Simulation summary

Ga2Rh2HfMg in P-3m1, #164 by r²SCAN => nearest neighbours (Rh–Ga) 2.50 Å, nearest neighbours (Mg–Ga) 2.89 Å, nearest neighbours (Hf–Rh) 2.92 Å
Mg(HSeO3)2·4H2O in C2/c, #15 by r2SCAN+rVV10 => mean on site force constant (Mg) 181 N/m, mean on site force constant (H) 243 N/m, mean on site force constant (Se) 573 N/m, mean on site force constant (O) 398 N/m
MoCrLaO6 in P-31c, #163 by r2SCAN+U => other spins edge below the valence band top 1.39 eV, other spins edge above the conduction band bottom 0.19 eV
Li4Yb3Ge2N6 in C2/m by r²SCAN => wavelength (dip in reflectance) 560 nm, reflectance (dip in reflectance) 14 %
CaZnF4 in I41/a by PBE0 => calculated least direct gap 8.39 eV, density 3.87 g/cm³, energy above competing phases 7 meV/atom
Li4ErY3Se8 in R-3m by r²SCAN => energy above hull 0.0 meV/atom, density 4.92 g/cm³
Al7ScN8 in Cm, #8 by r²SCAN => rms displacement at 298 K (N, a) 0.062 Å, rms displacement at 298 K (N, b) 0.061 Å, rms displacement at 298 K (N, c) 0.061 Å
SnAu2F8 in P-1, #2 by r2SCAN+rVV10 => nearest neighbours (Au–F) 1.90 Å, nearest neighbours (Sn–F) 1.91 Å
SnGaInY in Pmmm, #47 by r²SCAN => electrons per atom (filled shells, Sn 5p) 2.6, band centre from the Fermi level (filled shells, Sn 5p) -3.12 eV
Ga4In3P2As5 in Cm, #8 by r2SCAN+D3(BJ)-ATM => hole mass (harmonic mean over directions) 0.130 m_e
BaSi2B2O8 in Pnma by r²SCAN => mean phonon frequency (Ba) 101 cm-1, mean phonon frequency (Si) 609 cm-1, mean phonon frequency (B) 829 cm-1, mean phonon frequency (O) 553 cm-1
film of Pm-3m TmAu(110) on Fm-3m CrN(100) by r2SCAN+rVV10 => shortest distance across 2.26 Å, interface dipole -0.27 eV
GaInBAs3 in Cm, #8 by r²SCAN => lowest optical phonon at the zone centre (negative if imaginary) 64.87 cm⁻¹
Fddd TiSi2(001) on P4mm PbTiO3(100) by r2SCAN+rVV10 => shortest distance across 1.73 Å, interface dipole -0.21 eV
ZnMg2TeO6 in R3, #146 by r²SCAN => hole mass (in the ab plane) 4.0 m_e, hole mass (along c) 2.2 m_e
Cd16Hg15PbO32 in C2/m, #12 by G0W0 with spin-orbit coupling => calculated band gap 1.63 eV